Y2GeSb (#63); r2SCAN+rVV10; E_hull: 70 meV per atom; atomisation energy per atom: 5.02 eV atom⁻¹; density of states at the Fermi level: 0.33 per eV per atom; band-structure Sommerfeld coefficient γ_band: 3.12 mJ/(mol K²); theoretical density: 5.91 g/cm³; formation energy per atom including spin-orbit coupling: -1.138 eV atom⁻¹
Ir2CrGa (#139); DFT (r2SCAN); E_hull: 0.0 meV per atom; atomisation energy per atom: 5.55 eV atom⁻¹; density of states at the Fermi level: 0.28 per eV per atom; band-structure Sommerfeld coefficient γ_band: 2.64 mJ/(mol K²); theoretical density: 15.3 g/cm³; formation energy per atom including spin-orbit coupling: -0.386 eV atom⁻¹
VRuB2 (Pmc21); DFT (r2SCAN); E_hull: 112 meV per atom; atomisation energy per atom: 6.36 eV atom⁻¹; density of states at the Fermi level: 0.67 per eV per atom; band-structure Sommerfeld coefficient γ_band: 6.28 mJ/(mol K²); theoretical density: 7.72 g/cm³
VPd5P (#123); DFT (r2SCAN); E_hull: 0.0 meV per atom; atomisation energy per atom: 4.52 eV atom⁻¹; density of states at the Fermi level: 0.44 per eV per atom; band-structure Sommerfeld coefficient γ_band: 7.28 mJ/(mol K²); theoretical density: 9.81 g/cm³
AgIn2Bi (R3m); r2SCAN+rVV10; E_hull: 105 meV per atom; atomisation energy per atom: 2.70 eV atom⁻¹; density of states at the Fermi level: 0.32 per eV per atom; band-structure Sommerfeld coefficient γ_band: 3.04 mJ/(mol K²); theoretical density: 8.57 g/cm³; formation energy per atom including spin-orbit coupling: 0.056 eV atom⁻¹
Dy2OsB6 (#55); DFT (r2SCAN) (remark: 4f levels left out); E_hull: 0.0 meV per atom; density of states at the Fermi level: 0.07 per eV per atom; band-structure Sommerfeld coefficient γ_band: 1.44 mJ/(mol K²); theoretical density: 10.03 g/cm³; formation energy per atom including spin-orbit coupling: -0.731 eV atom⁻¹
Ti6SiN4 (#63); DFT (r2SCAN); E_hull: 35 meV per atom; atomisation energy per atom: 6.34 eV atom⁻¹; density of states at the Fermi level: 0.54 per eV per atom; band-structure Sommerfeld coefficient γ_band: 14.1 mJ/(mol K²); theoretical density: 5.05 g/cm³
Y3Cu (#63); DFT (r2SCAN); E_hull: 32 meV per atom; atomisation energy per atom: 4.15 eV atom⁻¹; density of states at the Fermi level: 0.82 per eV per atom; band-structure Sommerfeld coefficient γ_band: 7.68 mJ/(mol K²); theoretical density: 4.95 g/cm³
UPd2P2 (#164); DFT (r2SCAN); E_hull: 0.0 meV per atom; atomisation energy per atom: 4.98 eV atom⁻¹; density of states at the Fermi level: 0.60 per eV per atom; band-structure Sommerfeld coefficient γ_band: 7.10 mJ/(mol K²); theoretical density: 9.55 g/cm³; formation energy per atom including spin-orbit coupling: -0.891 eV atom⁻¹
Ca3Mg2In9 (#71); DFT (r2SCAN); E_hull: 36 meV per atom; atomisation energy per atom: 2.62 eV atom⁻¹; density of states at the Fermi level: 0.40 per eV per atom; band-structure Sommerfeld coefficient γ_band: 13.0 mJ/(mol K²); theoretical density: 5.47 g/cm³
KPt2Pb2 (#12); DFT (r2SCAN); E_hull: 15 meV per atom; atomisation energy per atom: 3.90 eV atom⁻¹; density of states at the Fermi level: 0.51 per eV per atom; band-structure Sommerfeld coefficient γ_band: 5.95 mJ/(mol K²); theoretical density: 10.39 g/cm³; formation energy per atom including spin-orbit coupling: -0.282 eV atom⁻¹
In6AsO12 (#148); DFT (r2SCAN); E_hull: 85 meV per atom; atomisation energy per atom: 4.34 eV atom⁻¹; density of states at the Fermi level: 0.47 per eV per atom; band-structure Sommerfeld coefficient γ_band: 21.3 mJ/(mol K²); theoretical density: 6.99 g/cm³
SrMgSn (#189); DFT (r2SCAN); E_hull: 27 meV per atom; atomisation energy per atom: 2.90 eV atom⁻¹; density of states at the Fermi level: 0.016 per eV per atom; band-structure Sommerfeld coefficient γ_band: 0.12 mJ/(mol K²); theoretical density: 4.30 g/cm³; formation energy per atom including spin-orbit coupling: -0.641 eV atom⁻¹
Ti8C4O3 (#12); DFT (r2SCAN); E_hull: 39 meV per atom; atomisation energy per atom: 6.81 eV atom⁻¹; density of states at the Fermi level: 0.42 per eV per atom; band-structure Sommerfeld coefficient γ_band: 14.8 mJ/(mol K²); theoretical density: 5.03 g/cm³
La6As2TeSe3 (#12); r2SCAN+rVV10; E_hull: 17 meV per atom; atomisation energy per atom: 5.59 eV atom⁻¹; density of states at the Fermi level: 0.42 per eV per atom; band-structure Sommerfeld coefficient γ_band: 12.0 mJ/(mol K²); theoretical density: 6.33 g/cm³; formation energy per atom including spin-orbit coupling: -2.084 eV atom⁻¹
SrNiPdIn5 (#44); DFT (r2SCAN); E_hull: 33 meV per atom; atomisation energy per atom: 3.26 eV atom⁻¹; density of states at the Fermi level: 0.29 per eV per atom; band-structure Sommerfeld coefficient γ_band: 5.52 mJ/(mol K²); theoretical density: 7.50 g/cm³
Ag8Ge (#139); DFT (r2SCAN); E_hull: 63 meV per atom; atomisation energy per atom: 2.92 eV atom⁻¹; density of states at the Fermi level: 0.25 per eV per atom; band-structure Sommerfeld coefficient γ_band: 5.31 mJ/(mol K²); theoretical density: 9.98 g/cm³
MgPd6Ag5 (#65); DFT (r2SCAN); E_hull: 19 meV per atom; atomisation energy per atom: 3.58 eV atom⁻¹; density of states at the Fermi level: 0.37 per eV per atom; band-structure Sommerfeld coefficient γ_band: 10.6 mJ/(mol K²); theoretical density: 10.44 g/cm³
HoGa3 (#194); DFT (r2SCAN); E_hull: 13 meV per atom; density of states at the Fermi level: 0.34 per eV per atom; band-structure Sommerfeld coefficient γ_band: 3.24 mJ/(mol K²); theoretical density: 8.31 g/cm³; vs experiment: HoGa3 (δ, β-PuAl3 type, P63/mmc): density = 8.26 g/cm³ (X-ray diffraction)
Y2ZnB2 (Cmmm); DFT (r2SCAN); E_hull: 62 meV per atom; atomisation energy per atom: 4.89 eV atom⁻¹; density of states at the Fermi level: 0.57 per eV per atom; band-structure Sommerfeld coefficient γ_band: 6.75 mJ/(mol K²); theoretical density: 5.30 g/cm³
Cu4MnS4 (#121); DFT (r2SCAN); E_hull: 16 meV per atom; atomisation energy per atom: 3.85 eV atom⁻¹; density of states at the Fermi level: 0.37 per eV per atom; band-structure Sommerfeld coefficient γ_band: 7.92 mJ/(mol K²); theoretical density: 4.79 g/cm³
η-Nb4Ni2C; DFT (r2SCAN); E_hull: 0.0 meV per atom; atomisation energy per atom: 6.49 eV atom⁻¹; density of states at the Fermi level: 1.04 per eV per atom; band-structure Sommerfeld coefficient γ_band: 17.15 mJ/(mol K²); theoretical density: 8.40 g/cm³
YMgPt2 (P4/mmm); DFT (r2SCAN); E_hull: 62 meV per atom; atomisation energy per atom: 5.37 eV atom⁻¹; density of states at the Fermi level: 0.32 per eV per atom; band-structure Sommerfeld coefficient γ_band: 3.04 mJ/(mol K²); theoretical density: 11.3 g/cm³; formation energy per atom including spin-orbit coupling: -1.026 eV atom⁻¹
Ti6Au2ON (Fm-3m); DFT (r2SCAN); E_hull: 0.0 meV per atom; atomisation energy per atom: 5.55 eV atom⁻¹; density of states at the Fermi level: 0.42 per eV per atom; band-structure Sommerfeld coefficient γ_band: 9.9 mJ/(mol K²); theoretical density: 8.47 g/cm³; formation energy per atom including spin-orbit coupling: -1.311 eV atom⁻¹
Ti4Nb2C3S3 (#15); DFT (r2SCAN); E_hull: 0.0 meV per atom; atomisation energy per atom: 6.56 eV atom⁻¹; density of states at the Fermi level: 0.37 per eV per atom; band-structure Sommerfeld coefficient γ_band: 10.6 mJ/(mol K²); theoretical density: 5.46 g/cm³
Sr2Ir4GeAs3 (#115); DFT (r2SCAN); E_hull: 69 meV per atom; atomisation energy per atom: 5.11 eV atom⁻¹; density of states at the Fermi level: 0.32 per eV per atom; band-structure Sommerfeld coefficient γ_band: 7.6 mJ/(mol K²); theoretical density: 11.05 g/cm³; formation energy per atom including spin-orbit coupling: -0.641 eV atom⁻¹
La7PN5 (Cmcm); DFT (r2SCAN); E_hull: 6 meV per atom; atomisation energy per atom: 5.68 eV atom⁻¹; density of states at the Fermi level: 0.30 per eV per atom; band-structure Sommerfeld coefficient γ_band: 9.2 mJ/(mol K²); theoretical density: 6.63 g/cm³
Na3CrV2Te6 (#12); r2SCAN+rVV10; E_hull: 8 meV per atom; atomisation energy per atom: 3.43 eV atom⁻¹; density of states at the Fermi level: 0.31 per eV per atom; band-structure Sommerfeld coefficient γ_band: 8.8 mJ/(mol K²); theoretical density: 5.30 g/cm³; formation energy per atom including spin-orbit coupling: -0.757 eV atom⁻¹
Ca4PdPt2 (#166); DFT (r2SCAN); E_hull: 6 meV per atom; atomisation energy per atom: 4.23 eV atom⁻¹; density of states at the Fermi level: 0.31 per eV per atom; band-structure Sommerfeld coefficient γ_band: 5.18 mJ/(mol K²); theoretical density: 6.52 g/cm³; formation energy per atom including spin-orbit coupling: -0.800 eV atom⁻¹
TiAgB (#166); DFT (r2SCAN); E_hull: 82 meV per atom; atomisation energy per atom: 5.09 eV atom⁻¹; density of states at the Fermi level: 0.45 per eV per atom; band-structure Sommerfeld coefficient γ_band: 3.18 mJ/(mol K²); theoretical density: 7.01 g/cm³
HfMnIn5 (P4/mmm); DFT (r2SCAN); E_hull: 73 meV per atom; atomisation energy per atom: 3.16 eV atom⁻¹; density of states at the Fermi level: 0.35 per eV per atom; band-structure Sommerfeld coefficient γ_band: 5.74 mJ/(mol K²); theoretical density: 8.64 g/cm³; formation energy per atom including spin-orbit coupling: -0.079 eV atom⁻¹
CuAu3Al (Cmcm); DFT (r2SCAN); E_hull: 0.0 meV per atom; atomisation energy per atom: 3.78 eV atom⁻¹; density of states at the Fermi level: 0.26 per eV per atom; band-structure Sommerfeld coefficient γ_band: 3.10 mJ/(mol K²); theoretical density: 14.48 g/cm³; formation energy per atom including spin-orbit coupling: -0.237 eV atom⁻¹